compound, space group, functional, constant-pressure heat capacity at room temperature [J/(mol K)], gravimetric heat capacity (T = 300 K) [J/g·K], electronic part of the specific heat [J/(mol K)]
Ti5Ge3, P63/mcm, DFT-r2SCAN, 187.2, 0.409, 3.2
L12 ZrIr3, Pm-3m, DFT-r2SCAN, 98.4, 0.148, 2.0
Fe1 Ge3 La1, I4mm, DFT-r2SCAN, 122.0, 0.296, 1.5
L10 MnIr, P4/mmm, DFT-r2SCAN, 48.2, 0.195, 0.8